orthorhombic strontium tin antimonide (SrSnSb) (space group #63) by r2SCAN+rVV10 -> ħω_p 3.42 eV, rms Fermi velocity ⟨v_F²⟩^(1/2) 4.87 ×10⁵ m/s, ρλ 24.8 ×10⁻¹⁶ Ω m², minimum plasma frequency 2.66 eV, plasma frequency along the direction where it is highest 4.34 eV, ρλ along the most favorable axis 19.4 ×10⁻¹⁶ Ω m²
tetragonal calcium lanthanum nitride (CaLa4N4) (space group #87) by DFT (r2SCAN) -> average atomic basin volume of calcium from Bader analysis 15.2 Å^3, average atomic basin volume of lanthanum from Bader analysis 22.8 Å^3, average atomic basin volume of nitrogen from Bader analysis 17.8 Å^3
orthorhombic hafnium titanium chromium germanide (HfTi2Cr3Ge3) (space group #62) by DFT (r2SCAN) -> compression modulus 118 GPa
orthorhombic La2Mg4RuPt intermetallic (space group #38) by DFT (r2SCAN) -> Pt 5d electron count per atom (filled states) 9.2, centre of gravity of the occupied Pt 5d states with respect to the Fermi energy -3.47 eV